DFT results

compound & space group & theory & remark & result \\
\hline
YZrNi4Ga2 & P-6m2, hexagonal & AM05 & - & volume of the unit cell 119.5 Å³; number of formula units Z 1 \\
LuZr2NbO8 & I-4, tetragonal & HSE06 & - & cell volume V (Z = 2) 275.3 Å³ \\
Ta10Nb5HgBi2 & P4/mmm, tetragonal & r2SCAN & - & conventional cell volume (Z = 1) 362.7 Å³ \\
ScMgTi2Al3 & P-6m2, hexagonal & r2SCAN & - & unit cell volume (Z = 1) 126.6 Å³ \\
Al8Te2Se3S3 & P3m1, trigonal & LDA & - & volume of the unit cell 385.8 Å³; number of formula units Z 1 \\
Ti4Zr2CoRh5 & I4/mmm, tetragonal & MACE-MPA-0 (machine-learned potential) & - & cell volume V 376.9 Å³; number of formula units Z 2; volume per atom 15.70 Å³ \\
In2AgSb & Amm2, orthorhombic & PBEsol & - & volume of the unit cell 218.7 Å³; number of atoms in the cell 8 \\
Ge2Sb2Se2Te3 & Cm, monoclinic & LDA & - & unit cell volume 503.3 Å³; number of atoms in the cell 18 \\
Na2Ga2Te3 & R32, rhombohedral & r2SCANh & - & unit-cell volume (hexagonal axes, 42 atoms) 1276 Å³ \\
SbPS4 & I-4, tetragonal & PET-MAD-S 1.6 (machine-learned potential) & - & unit cell volume 303.5 Å³; number of atoms in the cell 12 \\
CrMn2GeC & Cmcm, orthorhombic & r2SCAN & - & volume of the conventional unit cell (20 atoms) 240.2 Å³ \\
RbLiCu2Br4 & I222, orthorhombic & r2SCAN & - & unit cell volume 473.8 Å³; number of atoms in the cell 16 \\
Hf3Rh5 & Pbam, orthorhombic & PET-OMAD-S (machine-learned potential) & - & volume of the conventional unit cell 252.7 Å³; number of atoms in the cell 16 \\
Mg3CdS4 & Pm-3m, cubic & PET-OMat-S (machine-learned potential) & - & cell volume V 150.0 Å³; number of formula units Z 1 \\
Ta & Fm-3m, cubic & optB86b-vdW & - & conventional cell volume (4 atoms) 74.02 Å³ \\
NaInAsH & P6_3mc, hexagonal & HSE06 & - & unit cell volume 172.3 Å³; number of atoms in the cell 8 \\
W5Nb3 & P-4m2, tetragonal & HISS & - & cell volume V (8 atoms) 134.1 Å³ \\
Sr2AgAuO4 & C2/m, monoclinic & r2SCAN & - & unit cell volume 250.2 Å³; number of atoms in the cell 16 \\
Bi3FeMo2O12 & C2/c & PBE+D3 & D3 may have made this false & unit cell volume (72 atoms) 999.4 Å³ \\
Co4NiSi10 & R-3m, rhombohedral & r2SCAN & - & unit cell volume (hexagonal axes) 564.8 Å³; number of formula units Z 3 \\
ZnIn2SnO6 & R3, rhombohedral & r2SCAN & - & unit-cell volume (hexagonal axes) 361.2 Å³; number of formula units Z 3; volume per atom 12.04 Å³ \\
Zn2Al2Se5 & P-3m1, trigonal & rVV10 & - & conventional cell volume 210.1 Å³; number of atoms in the cell 9 \\
Cu3AsSe4 & I-42m, tetragonal & r2SCAN+rVV10 & - & unit cell volume (16 atoms) 337.3 Å³ \\
Y3Ga & P4/mmm, tetragonal & PET-OMat-S (machine-learned potential) & - & cell volume V (Z = 1) 112.4 Å³ \\